First-principles data

compound; space group; functional; Cv(50 K) [J/(mol K)]; Cv(100 K) [J/(mol K)]; Cv(200 K) [J/(mol K)]; Cv(298 K) [J/(mol K)]; Cv(600 K) [J/(mol K)]; Cv(1000 K) [J/(mol K)]
Gd4Zr3O12; P-1; r2SCAN; 59; 158; 306; 378; 445; 464
MnMo2O8; P-1; r2SCAN+U+rVV10; 26; 75; 150; 194; 246; 263
MnNbVO6; Cm; r2SCAN+U; 25.2; 72.9; 135.0; 168.3; 205.2; 216.9
CdAl2SeS3; P1; r2SCAN; 42.0; 84.7; 133.0; 152.6; 168.7; 172.2
brownmillerite C2A (Ca2Al2O5); -; r2SCAN; 12.6; 54.0; 123.3; 162.9; 204.3; 216.9
Y3ONS2; C2/m; r2SCAN; 25.9; 74.2; 127.4; 148.4; 167.3; 171.5
Sr2ZrVO6; P-1; r2SCAN+U; 36; 95; 167; 202; 235; 244
KLiThSe3; Cmcm; r2SCAN+rVV10; 58.8; 102.6; 131.4; 140.4; 147.0; 148.8
MgCd4S5; R3m; r2SCAN+rVV10; 79; 141; 207; 228; 244; 247
dysprosium(III) tungstate (Dy2W3O12); C2/c; r2SCAN; 66; 150; 255; 313; 384; 408
gadolinium manganite (GdMnO3); Pnma; r2SCAN+U; 15.0; 40.5; 80.0; 99.5; 117.5; 122.0
CrSbSe; P213; r2SCAN; 21.3; 48.0; 66.0; 70.5; 73.8; 74.4
Rb2CoSe2; Ibam; r2SCAN+rVV10; 64.5; 99.0; 117.0; 121.0; 124.0; 124.5
BaFe(BO3)2; P-1; r2SCAN+U; 32; 74; 131; 165; 215; 235
BaGa2SiS6; P1; r2SCAN; 64; 126; 192; 218; 241; 246
LaTeCl; P4/nmm; r2SCAN+rVV10; 31.5; 56.1; 69.0; 72.0; 74.1; 74.7
Mg6Se5S; C2/m; r2SCAN; 72; 182; 259; 281; 294; 298
AgCu2SiF8; P-1; r2SCAN; 70; 131; 206; 245; 282; 293
KCu2VS4; Ama2; r2SCAN; 57.6; 107.2; 159.2; 178.4; 193.6; 197.6
SrYAuTe3; P2_1/m; r2SCAN+rVV10; 83.4; 124.8; 142.8; 146.4; 148.8; 149.4
MgNi2O3; P-3m1; r2SCAN+U; 6.6; 36.6; 90.6; 117.0; 140.4; 146.4
BaZn(SeO3)2; P2_1/c; r2SCAN; 60; 111; 165; 195; 231; 242
GaRuSbO6; P42nm; r2SCAN; 13.5; 54.0; 121.5; 161.1; 204.3; 216.9
Ca3F7; C2/m; r2SCAN; 34; 109; 192; 220; 242; 247